Simulation summary

When ScZnGa2 [R-3m, #166] is calculated with MS-PBEl, the unit-cell volume (hexagonal axes, 12 atoms) is 214.6 Å³.
When Cs2ZnGe3Se8 [P212121, #19] is calculated with vdW-DF3-opt2, the unit-cell volume is 1656 Å³ and the number of formula units Z is 4.
When CdHgSeTe [P3m1] is calculated with DFT (PBE), the unit-cell volume is 265.9 Å³ and the number of formula units Z is 2.
We ran r2SCAN+SOC on NaAg2AlCl6 [R3] and found that its unit-cell volume (hexagonal axes, 30 atoms) is 671.2 Å³ and its volume per atom is 22.37 Å³.
When TiNbMoGa [Cmm2, #35] is calculated with PET-OMAD-S (machine-learned potential), the unit-cell volume (Z = 2) is 126.3 Å³ and the volume per atom is 15.79 Å³.
When AlAuB4 [P6/mmm, #191] is calculated with MS2, the unit-cell volume (Z = 1) is 56.28 Å³ and the volume per atom is 9.380 Å³.
When α-WSi2 is calculated with r2SCAN meta-GGA, the unit-cell volume is 80.88 Å³, the number of formula units Z is 2 and the volume per atom is 13.48 Å³.
We ran DFT (PBEsol) on HfZrNi6 [P-6m2, #187] and found that its unit-cell volume is 99.96 Å³ and its number of formula units Z is 1.
When L10 NbIr is calculated with SCAN, the unit-cell volume (Z = 1) is 30.97 Å³.
We ran r2SCAN meta-GGA on LaYIn2 [Fm-3m, #225] and found that its unit-cell volume is 459.8 Å³ and its number of atoms in the cell is 16.
When CaNi5AlGa [Cmcm, #63] is calculated with PET-OMat-S (machine-learned potential), the unit-cell volume (32 atoms) is 425.7 Å³ and the volume per atom is 13.30 Å³.
When YAl6 [P4/nbm, #125] is calculated with r2SCAN meta-GGA, the unit-cell volume is 270.5 Å³ and the number of atoms in the cell is 14.
We ran MS1 on ZnRh2NiC [P4/mmm, #123] and found that its unit-cell volume (Z = 1) is 59.75 Å³.
We ran rev-vdW-DF2 on ordered W0.25Mo0.75O3 [Pm, #6] and found that its unit-cell volume (16 atoms) is 204.0 Å³.
We ran PET-OMat-S (machine-learned potential) on Sr2HfMnO6 [P4/mmm, #123] (remark: not the ground state) and found that its unit-cell volume is 130.6 Å³ and its number of atoms in the cell is 10.
When tetragonal AgI [P4/nmm] is calculated with r2SCAN+D3(BJ), the unit-cell volume (4 atoms) is 124.9 Å³.
When BPS4 [I222] is calculated with r2SCAN+rVV10, the unit-cell volume is 260.4 Å³ and the number of atoms in the cell is 12.
We ran r2SCAN meta-GGA on AgInW2O8 [C2/c] and found that its unit-cell volume is 599.5 Å³, its number of formula units Z is 4 and its volume per atom is 12.49 Å³.
When Cs3KTh2Te6 [C2/m] is calculated with r2SCAN+rVV10, the unit-cell volume is 1041 Å³ and the number of formula units Z is 2.
When WAsBr [Pm, #6] is calculated with PBE+D3(BJ), the unit-cell volume is 243.4 Å³ and the number of atoms in the cell is 12.
When ScLaInSn [F-43m] is calculated with r2SCAN meta-GGA, the unit-cell volume is 430.4 Å³, the number of atoms in the cell is 16 and the volume per atom is 26.90 Å³.
When LiPt2 [Fd-3m] is calculated with r2SCAN meta-GGA, the unit-cell volume (24 atoms) is 401.8 Å³.
We ran DFT (PBE) on BaCd3Se4 [Pm-3m, #221] and found that its unit-cell volume (8 atoms) is 223.1 Å³.
When zinc-blende InP [F-43m] is calculated with DFT-LDA, the unit-cell volume (Z = 4) is 199.1 Å³.
When GeO2 [C2/m, #12] is calculated with HSE06 hybrid DFT, the unit-cell volume is 1574 Å³ and the number of atoms in the cell is 72.
We ran PET-OMat-S (machine-learned potential) on Re3MoO12 [P4/mmm, #123] and found that its unit-cell volume (Z = 1) is 218.7 Å³.
We ran EAM (force field) on WCo [Pm-3m, #221] and found that its unit-cell volume is 27.52 Å³ and its number of formula units Z is 1.
We ran DFT (PBEsol) on Al6PAs3Sb2 [P-4m2, #115] and found that its unit-cell volume is 292.5 Å³, its number of atoms in the cell is 12 and its volume per atom is 24.38 Å³.
When YSi2 [P6/mmm] is calculated with DFT (PBEsol), the unit-cell volume (3 atoms) is 55.83 Å³.
We ran DFT (PBEsol) on SrFe2As2 [I4/mmm] (remark: doubtful) and found that its unit-cell volume (10 atoms) is 175.3 Å³ and its volume per atom is 17.53 Å³.
When Ba3GeCl2 [C2/m, #12] is calculated with r2SCAN+rVV10, the unit-cell volume is 864.0 Å³, the number of formula units Z is 4 and the volume per atom is 36.00 Å³.
When KPrF4 [Pnma] is calculated with r2SCAN+rVV10, the unit-cell volume is 362.2 Å³, the number of formula units Z is 4 and the volume per atom is 15.09 Å³.